Computed values

We ran sX-LDA on A15 Mo3Ge [Pm-3n] and found that its conventional cell volume is 117.9 Å³ and its number of formula units Z is 2. When Cd1 Te2 Zn1 [P3m1] is calculated with PBE+D4, the unit-cell volume (4 atoms) is 127.1 Å³ and the volume per atom is 31.78 Å³.